Calculated properties

According to r2SCAN + spin-orbit coupling, hexagonal Ga3FeTa2 (No. 194) has an orbital moment per Fe atom (M ∥ c) of 0.156 μB and an iron orbital moment m_orb for S ∥ a of 0.130 μB. At the r2SCAN + spin-orbit coupling level, monoclinic ZrAg2F7 (No. 15) shows an orbital moment per Ag atom for M ∥ [1 0 −0.18] of 0.023 μB and an orbital magnetic moment of silver with spins along the b axis of 0.084 μB.